Sc2Zr3Sb3 in P63/mcm; PBEsol; cell volume V (16 atoms) 344.6 Å³; volume per atom 21.54 Å³
K2Cd(SeO3)2 in R-3m; HSE06; cell volume V (hexagonal axes) 541.9 Å³; number of formula units Z 3; volume per atom 16.42 Å³
MgZrSn in P4/nmm; r2SCAN; cell volume V 133.2 Å³; number of formula units Z 2; volume per atom 22.20 Å³
Y4InGaN2 in P-6m2; HSE06; cell volume V 163.6 Å³; number of atoms in the cell 8
ordered Zr2Al0.5In0.5 in Cm; r2SCAN; cell volume V (48 atoms) 1031 Å³; volume per atom 21.48 Å³
Sn2O3 in R-3; rev-vdW-DF2; cell volume V (hexagonal axes) 520.8 Å³; number of formula units Z 6
Nb5S4 in I4/m; r2SCAN; cell volume V (Z = 2) 311.2 Å³
Sb5O7F9 in P1; HSE06; cell volume V 334.3 Å³; number of atoms in the cell 21
ordered Ga0.5In0.5Sb in C2/m; r2SCAN; cell volume V (8 atoms) 202.9 Å³; volume per atom 25.36 Å³
Zn2WO5 in C2/c; r2SCAN; cell volume V (64 atoms) 771.2 Å³
YZrIrO6 in Pca21; r2SCAN+rVV10; cell volume V (Z = 4) 426.6 Å³
SrRh3Zn2 in P6/mmm; HSE06; cell volume V 105.1 Å³; number of formula units Z 1
CuScSnS3 in Pnma; r2SCAN; cell volume V (Z = 4) 471.8 Å³; volume per atom 19.66 Å³
AlB2-type NbB2 in P6/mmm; SCAN; cell volume V 27.93 Å³; number of atoms in the cell 3
CoFe in Pm-3m; PBEsol; cell volume V (Z = 1) 21.89 Å³; volume per atom 10.95 Å³
CaCuSnS2 in Pm; r2SCAN; cell volume V 1742 Å³; number of formula units Z 16
BaZn2O3 in Immm; r2SCAN; cell volume V (Z = 2) 159.4 Å³
Ti2N2O in I4/mmm; PET-OMAD-S (machine-learned potential); cell volume V 138.6 Å³; number of formula units Z 2
LiIO3 in Pna21; r2SCAN; cell volume V (20 atoms) 285.0 Å³
Pt5InP in P4/mmm; PET-MAD-S 1.6 (machine-learned potential); cell volume V (Z = 1) 110.5 Å³
Sc4InAlN6 in C2/m; r2SCAN; cell volume V (24 atoms) 266.2 Å³
AlB2As3 in P-3m1; PBE+D3(BJ); cell volume V 194.1 Å³; number of atoms in the cell 12; volume per atom 16.17 Å³
PtMoSe2Te2 in P3m1; LDA; cell volume V 132.2 Å³; number of atoms in the cell 6; volume per atom 22.03 Å³
Ba3SiS4O in R3m; r2SCAN; cell volume V (hexagonal axes, Z = 3) 756.4 Å³; volume per atom 28.01 Å³